Calculated properties

1. AgMnSnS₄ (Imma, no. 74): r2SCAN meta-GGA total magnetic moment per atom 0.0 Bohr magnetons per atom
2. Hf₂Ta₂Ir (I4/mmm, no. 139): r2SCAN meta-GGA absorption cross section per unit volume of a small sphere in water from 400 to 700 nm 14 μm²/μm³, absorption cross section per unit volume of a small sphere in water from 700 to 1350 nm 4.9 μm²/μm³
3. weberite-type Na₂MgCrF₇: HSE06 hybrid DFT computed smallest valence-to-conduction band separation at the same k-point 5.96 eV
4. Ca₃Nb₂O₈ (C2/m, no. 12): r2SCAN+D3(BJ)-ATM electron band mass 1.81 m0
5. SnPtS₃Se (Cm, no. 8), freestanding sheet, number of layers: 3: r2SCAN+D3(BJ) cleavage energy E_cl 0.4 J/m2
6. Y4Rh2Zn (P4/mmm): r2SCAN meta-GGA average QTAIM charge of Y 1.48 e, average QTAIM charge of Rh -2.46 e, average QTAIM charge of Zn -0.98 e
7. InGaAs2 (I-42d), interstitial As: HSE06 hybrid DFT (+1/0) donor level above the valence band 0.86 eV, (+1/0) donor level below the conduction band 0.00 eV
8. Mo₂SeS₃ (P6̄m2, no. 187), at T = 600 K: r2SCAN+rVV10 lattice thermal conductivity along the a axis 41 W/(m K), κ_L along b 41 W/(m K), c-axis lattice thermal conductivity 0.69 W/(m K)
9. Cs₂MnPdBr₆ (Fm3̄m, no. 225): r2SCAN+U+rVV10 V_zz at the Cs nucleus 0.00 ×10²¹ V/m², V_zz at the Mn nucleus 0.00 ×10²¹ V/m², V_zz at the Pd nucleus 0.00 ×10²¹ V/m², V_zz at the Br nucleus 34.4 ×10²¹ V/m², EFG asymmetry (Br) 0.00, Br quadrupolar coupling constant C_Q (absolute value) 257 MHz
10. C₁₀H₁₈Cu₂N₄O₁₀ (P1̄, no. 2): r2SCAN+rVV10 electron band mass 21.00 m0
11. Ti₂FePt₂CuAl₂ (P4̄m2, no. 115): r2SCAN meta-GGA Fermi-level DOS including spin-orbit effects 0.47 per eV per atom, cohesive energy with SOC 5.17 eV atom⁻¹
12. amorphous Al0.9Ti0.1O1.55 on GaN: r2SCAN with hybrid band edges (remark: a learned potential made the glass) valence band offset E_v(GaN) − E_v(Al₀.₉Ti₀.₁O₁.₅₅) 1.332 eV